DFT results

* KCeI₄ [C2/m, No. 12]: r²SCAN+rVV10 repeat distance per layer in the bulk 6.82 Å, shortest interatomic distance between layers 4.19 Å